According to r²SCAN+rVV10, Ti5CuSb3 (space group P63/mcm) has a conventional cell volume of 311.6 Å³ and a number of formula units Z of 2. According to DFT-r2SCAN, FeCr$_{4}$VS$_{8}$ (space group P2/m, monoclinic) has a unit-cell volume (14 atoms) of 235.9 Å³. At the r²SCAN+rVV10 level, Cs2Pm2PuS6 (space group C2/m) shows a unit cell volume (Z = 2) of 710.4 Å³. According to PET-OMat-S (machine-learned potential), Sr$_{5}$Se$_{2}$S$_{2}$Te (space group Immm, orthorhombic) has a unit cell volume (20 atoms) of 625.7 Å³.